Fe5GaP [P4/mmm] was studied in DFT-r2SCAN, where its PDOS(EF) of iron 3d orbitals per eV per atom of Fe equals 0.56, its PDOS(EF) of gallium 4s orbitals per eV per atom of Ga equals 0.028, its PDOS(EF) of gallium 4p orbitals per eV per atom of Ga equals 0.29 and its PDOS(EF) of phosphorus 3p orbitals per eV per atom of P equals 0.10. Within HSE06+D3, germanium monohydride (GeH) [R-3m] (on the lattice of SiH) is found to have a calculated band-gap energy of 2.40 eV. Interstitial Si in delta′-SrSiO3 [P21/c] was studied in DFT-HSE06 (remark: further charges may be stable), where its (4+/2+) thermodynamic transition level above the valence band edge equals 2.90 eV, its (4+/2+) thermodynamic transition level below the conduction band edge equals 3.61 eV, its (2+/0) thermodynamic transition level above the valence band edge equals 4.45 eV, its (2+/0) thermodynamic transition level below the conduction band edge equals 2.06 eV, its (0/2-) thermodynamic transition level above the valence band edge equals 4.83 eV and its (0/2-) thermodynamic transition level below the conduction band edge equals 1.68 eV. Cd2S5TeZn4 [P3] (-1.5% biaxial strain in the (0001) plane) was studied in GW (G0W0@HSE06), where its calculated direct gap Eg,dir equals 3.075 eV. Within DFT-HSE06, BrCs2I5U [Cm] is found to have a calculated min. direct gap of 2.71 eV. Within DFT-r2SCAN, Zr2FeZn3 intermetallic [R-3m] is found to have an ε2^inter(3 eV) of 12 and an ε2^inter(5 eV) of 7.0. The (10-17) surface plane of barium tin niobium oxide Ba6SnNb4O18 [R-3m] (half a plane of O termination above Sn, from the bulk band edges) was studied in DFT-r2SCAN, where its E_vac − E_VBM equals 6.04 eV. Within DFT-HSE06, MgSb2O2(PO4)2 [P1] is found to have a calculated band-gap energy of 3.91 eV. the hafnium tantalum nitride HfTaN [P4/nmm] was studied in DFT-r2SCAN, where its bulk modulus B equals 236 GPa. the sodium lithium niobium selenide NaLiNb2Se4 [P-3m1] (at 300 K) was studied in DFT-r2SCAN, where its κph equals 8.3 W m⁻¹ K⁻¹, its isotopically pure lattice thermal conductivity equals 8.6 W m⁻¹ K⁻¹, its κL at 100 nm grain size equals 5.7 W m⁻¹ K⁻¹, its phonon thermal diffusivity Dph equals 4.2 mm²/s, its isochoric volumetric heat capacity equals 1.98 MJ/(m³ K) and its heat-capacity-weighted anharmonic linewidth-to-frequency ratio in percent equals 1.4. Eu_Y in huntite-type YAB was studied in r2SCAN with HSE06 band edges, where its zero-phonon line for hole capture in charge state -1 equals 3.94 eV, its reorganisation energy λ for hole capture by a centre of charge -1 equals 0.88 eV, its average vibrational quantum for hole capture by a center of charge -1 equals 84 meV, its lower limit of the Huang-Rhys parameter for hole capture at q = -1 equals 10.4, its classical activation energy for non-radiative capture of a hole by the defect with charge -1 equals 2.66 eV and its free-to-bound emission peak (radiative hole capture, initial q = -1) equals 3.06 eV. Within DFT-r2SCAN, CdBeSe2 [Pmn21] is found to have a largest electro-optic tensor element rij of 2.25 pm/V, a largest product of the cubed refractive index and the Pockels coefficient of 35.8 pm/V and a largest n³r divided by the dielectric constant along the field of 3.84 pm/V. a bilayer with GaS on top of SnSe was studied in HSE06 with r2SCAN's spin-orbit shift, where its calculated bandgap of SnSe equals 1.51 eV and its calculated bandgap of GaS equals 3.30 eV. Within EV93, Nb2PbO6 [C2/c] is found to have a calculated band-gap energy of 3.03 eV. Within r2SCAN+rVV10, amorphous In73Ga27 oxide (remark: a learned potential made the glass) is found to have an optical relative permittivity ε_opt of 4.28 and a total static dielectric constant of 16.2. Within G0W0@r2SCAN, stannite-type copper cobalt tin sulfide (on the r2SCAN structure) is found to have a calculated min. direct gap of 1.07 eV.